Simulation summary

| crystal | symmetry | theory | volume of the conventional unit cell (hexagonal axes, 30 atoms) [Å³] |
|---|---|---|---|
| KCoCl3 | #167 | r²SCAN+U | 694.5 |